Calculated properties

Q: What does PBEsol+DMFT give for β-BMn (-1.5% strain applied along the [010] axis)?
A: The electronic specific heat coefficient C_el/T is 16.460 mJ/(mol K²).
Experiment gives unstrained BMn (Pnma) a Sommerfeld coefficient of 5.48 mJ/(mol K²).

Task: estimate the PBEsol+DMFT result for trigonal NiCu5 intermetallic (space group No. 164).
Answer: electronic specific heat coefficient C_el/T 8.964 mJ/(mol K²)

Task: estimate the PBEsol+DMFT result for the (10-10) surface of CoNiAs (space group P-62m) (5.2 Å film).
Answer: electronic specific heat coefficient C_el/T 14.442 mJ/(mol K²)

Task: estimate the PBEsol+DMFT result for FeTi (space group R-3m).
Answer: electronic specific heat coefficient C_el/T 1.528 mJ/(mol K²)
Experimentally, FeTi (CsCl type, Pm-3m) has a Sommerfeld coefficient of 0.18 mJ/(mol K²) (annealed).

Q: What does PBEsol+DMFT give for rhombohedral Hf4Mn2Fe3Co3 intermetallic (space group No. 166)?
A: The electronic specific heat coefficient C_el/T is 107.26 mJ/(mol K²).

Task: estimate the PBEsol+DMFT result for tetragonal Y3Ru2In intermetallic (space group No. 123) (-1% strain applied along the [100] axis).
Answer: electronic specific heat coefficient C_el/T 8.136 mJ/(mol K²)

Task: estimate the PBEsol+DMFT result for VPtGa (space group Cmcm).
Answer: electronic specific heat coefficient C_el/T 15.939 mJ/(mol K²)

Q: What does PBEsol+DMFT give for orthorhombic titanium vanadium molybdenum nitride Ti2VMoN2 (space group No. 44) (-3% strain applied along the [001] axis)?
A: The electronic specific heat coefficient C_el/T is 11.202 mJ/(mol K²).

Q: What does PBEsol+DMFT give for B2 GaRh (space group No. 221)?
A: The electronic specific heat coefficient C_el/T is 1.632 mJ/(mol K²).

Q: What does PBEsol+DMFT give for monoclinic zirconium tungsten vanadium carbide ZrW2VC4 (space group No. 12)?
A: The electronic specific heat coefficient C_el/T is 8.624 mJ/(mol K²).

Task: estimate the PBEsol+DMFT result for RuTi (space group R-3m).
Answer: electronic specific heat coefficient C_el/T 1.316 mJ/(mol K²)

Task: estimate the PBEsol+DMFT result for Mo12Sn3Pb (space group Fm-3).
Answer: electronic specific heat coefficient C_el/T 21.78 mJ/(mol K²)

Q: What does PBEsol+DMFT give for the (100) surface of TiAgIn (space group C2/m) (21.4 Å film)?
A: The electronic specific heat coefficient C_el/T is 14.067 mJ/(mol K²).

Q: What does PBEsol+DMFT give for orthorhombic Ta2NbCo6Ga3 intermetallic (space group No. 71)?
A: The electronic specific heat coefficient C_el/T is 71.54 mJ/(mol K²).

Task: estimate the PBEsol+DMFT result for tetragonal Ni3InAl2 intermetallic (space group No. 123).
Answer: electronic specific heat coefficient C_el/T 5.394 mJ/(mol K²)

Task: estimate the PBEsol+DMFT result for cubic TiRhPdGa intermetallic (space group No. 216).
Answer: electronic specific heat coefficient C_el/T 9.308 mJ/(mol K²)